Calculated properties

Crystal & Symmetry & Theory & Calculated minimum direct energy gap [eV] & Calculated band gap in the presence of spin-orbit coupling [eV] \\
\hline
monoclinic C6H4CdNO5P & P2_1/c, No. 14 & HSE06 & 3.90 & 3.90 \\